Computed values

| formula | space group | method | remark | result |
|---|---|---|---|---|
| Ti2WAl3 | Cmmm | PBEsol | - | volume of the unit cell (Z = 2) 184.8 Å³; volume per atom 15.40 Å³ |
| FeCoB2 | I-4m2 | SevenNet-l3i5 (machine-learned potential) | - | cell volume V (Z = 4) 127.2 Å³ |
| SrSnCuSe3 | P21/m | r²SCAN | - | volume of the unit cell 307.0 Å³; number of atoms in the cell 12 |
| CdHg3SSe2Te | Cm | PBEsol | - | unit cell volume 464.9 Å³; number of atoms in the cell 16 |
| Fe3Si | Pm-3m | PET-OMat-S (machine-learned potential) | - | cell volume (4 atoms) 45.62 Å³ |
| Cd3Hg2Te5 | R3m | PET-MAD-S 1.6+D3(BJ) (machine-learned potential) | - | cell volume V (hexagonal axes) 1040 Å³; number of atoms in the cell 30 |
| InGaTe3 | R32 | MACE-MPA-0 (machine-learned potential) | - | cell volume V (hexagonal axes, Z = 6) 918.8 Å³ |
| Zr3V2Ga3 | P63/mcm | r²SCAN | - | unit cell volume 285.6 Å³; number of atoms in the cell 16 |
| YVO4 | I41/amd | r²SCAN | - | unit-cell volume 319.4 Å³; number of formula units Z 4 |
| PbMgSnSe3 | Imm2 | PBEsol | - | cell volume V (12 atoms) 303.5 Å³ |
| CaCu3Sn4O12 | Im-3 | HSE06 | - | unit cell volume (40 atoms) 448.8 Å³ |
| ordered Al0.5Ga0.5N | P3m1 | PET-OMAD-S+D3(BJ) (machine-learned potential) | - | conventional cell volume 104.1 Å³; number of atoms in the cell 12 |
| Mg2Cd3HgTe6 | P3m1 | LDA | - | volume of the conventional unit cell 401.5 Å³; number of atoms in the cell 12 |
| AgZr2 | I4/mmm | r²SCAN | - | unit cell volume (6 atoms) 127.8 Å³ |
| Ti2SnN | P63/mmc | PET-MAD-S 1.6 (machine-learned potential) | - | conventional cell volume 115.5 Å³; number of formula units Z 2 |
| Sr3Mg2As4 | C2/m | PBEsol | - | volume of the unit cell 466.5 Å³; number of atoms in the cell 18 |
| FeTaS2Te2 | P-6m2 | rev-vdW-DF2 | - | unit-cell volume (6 atoms) 125.1 Å³ |
| Mn2Mo2Cr3Ru | Pmmm | PBEsol | doubtful | conventional cell volume 101.6 Å³; number of atoms in the cell 8 |
| Sr2DyCu2GaO7 | Ima2 | r2SCAN+U | - | unit-cell volume (52 atoms) 672.4 Å³ |
| MgSiO3 ilmenite | - | HSE06 | - | unit cell volume (hexagonal axes) 261.8 Å³; number of atoms in the cell 30 |
| SrPtSi3 | Fmm2 | HSE06 | - | cell volume V 367.2 Å³; number of atoms in the cell 20 |
| Sc3ZrC3 | Amm2 | r2SCAN+rVV10 | - | unit cell volume 207.8 Å³; number of formula units Z 2; volume per atom 14.84 Å³ |
| La4HfTi2O12 | R-3 | PBEsol | - | unit cell volume (hexagonal axes) 713.4 Å³; number of formula units Z 3 |
| Zr5CoSb3 | P63/mcm | PBE | - | unit cell volume 374.4 Å³; number of formula units Z 2; volume per atom 20.80 Å³ |
| Ca2Ni6Cu3Ag | Imm2 | PET-OMat-S (machine-learned potential) | - | unit cell volume (24 atoms) 352.1 Å³ |
| Y2Mg3N4 | P3m1 | r²SCAN | - | conventional cell volume (Z = 1) 121.5 Å³ |
| MgHg5S2Te4 | P3m1 | LDA | - | cell volume (12 atoms) 363.7 Å³; volume per atom 30.31 Å³ |
| Na2LiAu3C6 | R32 | PBEsol | - | unit cell volume (hexagonal axes, 36 atoms) 701.2 Å³; volume per atom 19.48 Å³ |
| MgInIBrCl | Pmmm | TPSSh | - | unit cell volume 152.5 Å³; number of formula units Z 1 |
| GeSeS | P-3m1 | r²SCAN | - | cell volume (Z = 6) 745.4 Å³ |
| CrAlF6 | Fm-3m | r²SCAN | - | cell volume (32 atoms) 405.3 Å³ |
| KCaSb | F-43m | r²SCAN | - | unit cell volume 468.4 Å³; number of formula units Z 4 |